DFT results

Compound & Space group & Method & Result \\
\hline
MgYAuGa & F-43m & PBEsol & unit cell volume 317.7 Å³; number of atoms in the cell 16; volume per atom 19.86 Å³ \\
Hf$_3$Te$_2$ (hafnium telluride) & I4/mmm & r²SCAN+rVV10 & unit-cell volume (Z = 2) 247.6 Å³ \\
Sr2RuH6 & Fm-3m & r²SCANh & cell volume V (36 atoms) 436.0 Å³ \\
GaRuO$_4$ (gallium ruthenium oxide) & P2$_1$/c & r2SCAN & cell volume 124.0 Å³; number of atoms in the cell 12; volume per atom 10.33 Å³ \\
rocksalt lead(II) selenide & - & PET-MAD-S 1.6 (machine-learned potential) & volume of the unit cell 236.8 Å³; number of formula units Z 4 \\
WGaCl$_6$ (tungsten gallium chloride) & F-43m & r2SCAN & unit cell volume 898.6 Å³; number of atoms in the cell 32; volume per atom 28.08 Å³ \\
Y-V-Sn compound YVSn & P4/nmm & r2SCAN & unit cell volume 140.2 Å³; number of formula units Z 2; volume per atom 23.37 Å³ \\
Co2Zr2TiGe4 & Cm & PBEsol & cell volume V (18 atoms) 277.2 Å³; volume per atom 15.40 Å³ \\
Ca5P3 & C2/m & r²SCAN+rVV10 & volume of the unit cell 790.7 Å³; number of atoms in the cell 32 \\
Ni2Cu7 & P-31m & EAM (force field) & unit cell volume 104.7 Å³; number of formula units Z 1 \\
CuPt-ordered Ga$_2$AsSb & R3m & PBEsol & volume of the unit cell (hexagonal axes) 309.4 Å³; number of formula units Z 3; volume per atom 25.79 Å³ \\
Nb2 P1 S2 & P6$_3$/mmc & r²SCAN+rVV10 & unit cell volume 177.2 Å³; number of formula units Z 2 \\